First-principles data

crystal & space group & system & method & remark & result & observed \\
\hline
(110) CsAlSe₂ surface & Ama2 & 13.8 Å thick film & HSE06 hybrid DFT & - & surface electron affinity χ 2.30 eV & - \\
SnMo6S8 & R-3 & - & r2SCAN meta-GGA & - & lightness (L*) 71; a* 1; color parameter b* -1; CIELAB chroma 1 & - \\
HgRhF6 & R-3 & - & r²SCAN+SOC & - & theoretical band-gap energy 0.00 eV & - \\
WMnIr₂ & P4/mmm & - & r2SCAN meta-GGA & - & mean W Bader volume 13.1 Å³; mean Mn Bader volume 9.7 Å³; mean Ir Bader volume 16.8 Å³ & - \\
RuIrPd₂ & R3m & - & r2SCAN meta-GGA & - & optical dielectric constant (real part, 633 nm) -17; imaginary part of the dielectric function at 633 nm 34 & - \\
WPd₃ & Pmmn & - & r2SCAN meta-GGA & - & imaginary part of the interband dielectric function at 0.5 eV 28; imaginary part of the interband dielectric function at 0.75 eV 26; imaginary part of the interband dielectric function at 1 eV 28; imaginary part of the interband dielectric function at 1.25 eV 43; imaginary part of the interband dielectric function at 1.5 eV 48; imaginary part of the interband dielectric function at 2 eV 32 & - \\
K₃NaAg₂Sb₂ & Pm & - & HSE06 hybrid DFT & - & theoretical minimum direct band gap 1.83 eV; theoretical band gap with SOC 1.45 eV; theoretical E_g^dir (with SOC) 1.78 eV & - \\
Sc₃ZnAl₇Ge & Cmcm & - & r2SCAN meta-GGA & - & shear modulus 59 GPa; Young's modulus 146 GPa & - \\
TlMnBr2Cl & P4/mmm & - & r²SCAN+U+rVV10 & - & nearest-neighbour Mn–Cl distance 2.45 angstrom; nearest-neighbour Mn–Br distance 2.66 angstrom; nearest-neighbour Tl–Br distance 3.62 angstrom & - \\
MnFe5Cd4 & P4/mmm & - & HSE06 hybrid DFT & - & D(E) averaged from about 0.2 eV below to about 0.2 eV above E_F 0.418 states/eV per atom; spin polarisation in the vicinity of the Fermi level -39.03 %; max. atomic spin moment m_s 3.232 μB & - \\
In₄SeS & R3̄m & m/n superlattice, m = 2, n = 2 & HSE06 hybrid DFT & - & heat of formation -0.31 eV/atom & - \\
AlN & F-43m & - & r2SCAN meta-GGA & - & real part of the refractive index 2.063 & AlN (P63mc): refractive index = 2.15 (infrared) \\
Tl₃PrNd₂Se₆ & C2/m & - & r²SCAN+rVV10 shifted to the HSE06 gap & 4f levels left out & theoretical excess of the optical onset over the energy gap 0.95 eV; direct absorption onset at α = 10 μm⁻¹ 3.37 eV; direct absorption coefficient at 589 nm 0.00 per μm; ideal solar cell efficiency for a 0.5 μm thick absorber with direct absorption only 6.0 % & - \\
Tl₂CdI₂F₂ & I4/mmm & - & r²SCAN+rVV10 & - & Tl 6s orbital occupancy per atom 1.9; mean energy of the filled thallium 6s states measured from the valence band edge -3.66 eV; Tl 6p orbital occupancy per atom 0.8; mean energy of the filled thallium 6p states measured from the valence band edge -2.91 eV; Cd 4d orbital occupancy per atom 10; mean energy of the filled cadmium 4d states measured from the valence band edge -7.68 eV & - \\
Ba₂BiScO₆ & Fm3̄m & conduction electrons & r²SCAN with spin–orbit coupling & - & S (300 K, doping 1e+18 cm⁻³) -513 μV K⁻¹; S (300 K, doping 1e+19 cm⁻³) -317 μV K⁻¹; S (300 K, doping 1e+20 cm⁻³) -141 μV K⁻¹; S (300 K, doping 1e+21 cm⁻³) -41 μV K⁻¹ & - \\
YCoMnO₅ & Pbam & - & r²SCAN+U & - & theoretical band-gap energy 1.15 eV & - \\
Yb(NO₃)₃ & P2₁/c & - & HSE06 hybrid DFT & - & theoretical band-gap energy 4.10 eV & - \\
TiFe₃Rh₄ & P4/mmm & - & r2SCAN meta-GGA & - & d ln M/d ln V 0.32; hydrostatic bulk modulus 206 GPa & - \\
HfPt₂ & Fm3̄m & - & r2SCAN meta-GGA & - & heat of formation -0.80 eV/atom & - \\
EuHgSnS₄ & Ama2 & - & PBEsol+U & - & C11 60.3 GPa; C12 23.0 GPa; C13 27.2 GPa; C22 55.1 GPa; C23 25.2 GPa; C33 96.2 GPa & - \\
Ti2CoGa & F-43m & - & DFT-LDA & doubtful: it includes the strain energy of another functional's geometry & heat of formation -0.27 eV/atom & - \\
Pt₅Zn & Cmmm & - & r2SCAN meta-GGA & - & small-sphere absorption in water over the 400–700 nm range 12 μm²/μm³; small-sphere absorption in water over the 700–1350 nm range 2.6 μm²/μm³ & - \\
amorphous Lu₂O₃/In₂AsP interface & - & - & r2SCAN meta-GGA & a learned potential made the glass; this method failed its lab check & density ρ of the insulating film 9.266 g/cm^3; insulator ε_∞ 3.665 & - \\
MoRu₂ & C2/m & - & r2SCAN meta-GGA & - & atomic volume 14.2 Å³/atom & - \\
C₃H₈ClNO₂ & P2₁/c & - & r²SCAN+rVV10 & - & energy above the convex hull 162 meV per atom; energy of cohesion 4.12 eV/atom; volumetric mass density 1.51 g/cm^3 & - \\
monoclinic zirconium dioxide & P2₁/c & -3.6% strain applied along the [010] axis & DFT (PBEsol) & without LO-TO splitting & highest Γ-point phonon frequency 753 cm-1 & unstrained ZrO2 (monoclinic, P21/c): highest zone-centre phonon = 757 cm⁻¹ (highest Raman-active mode, Raman spectroscopy) \\
Fddd TiGe2(010) on Aea2 Si2CN4(100) & - & - & r²SCAN+rVV10 & this method failed a lab check: work of separation & work of separation 1.03 J m⁻² & - \\
HgSO₄ (mercuric sulfate) & Pmn2₁ & p-type conduction & r²SCAN with spin–orbit coupling & - & S (900 K, doping 1e+18 cm⁻³) 810 μV K⁻¹; S (900 K, doping 1e+19 cm⁻³) 612 μV K⁻¹; S (900 K, doping 1e+20 cm⁻³) 413 μV K⁻¹; S (900 K, doping 1e+21 cm⁻³) 215 μV K⁻¹ & - \\
TlBS2 & R-3m & at 300 K & r2SCAN meta-GGA & - & cubic force at classical thermal amplitudes (% of harmonic) 16; four-phonon percentage of the total scattering rate of heat-carrying phonons 19; off-diagonal contribution to lattice thermal conductivity in percent 28 & - \\
Sc4Rh5Zn & P4/mmm & - & r2SCAN meta-GGA & - & unscreened Drude ħω_p 4.21 eV; smallest eigenvalue of the unscreened plasma frequency tensor 4.09 eV; lowest plasmon frequency 10.99 eV; −ε_1/ε_2 at 633 nm 0.40; absorptance averaged over the solar spectrum in the opaque limit 42 %; T_vis of a 10 nm film 39 % & - \\
Mg₂Nb₂O₇ & C2/m & p-type conduction & r²SCAN with spin–orbit coupling & - & S (300 K, doping 1e+18 cm⁻³) 583 μV K⁻¹; S (300 K, doping 1e+19 cm⁻³) 386 μV K⁻¹; S (300 K, doping 1e+20 cm⁻³) 200 μV K⁻¹; S (300 K, doping 1e+21 cm⁻³) 86 μV K⁻¹ & - \\
AuCrSnS₃ & Cmcm & - & r2SCAN meta-GGA & - & C11 102 GPa; C12 39.0 GPa; C13 25.3 GPa; C22 79.1 GPa; C23 53.8 GPa; C33 172 GPa & - \\